| Compound | Space group | Functional | Cell volume [Å³] | Number of formula units Z |
|---|---|---|---|---|
| Zn<sub>2</sub>GeMo<sub>2</sub>O<sub>8</sub> | P6<sub>3</sub>cm, No. 185 | r²SCAN | 840.1 | 6 |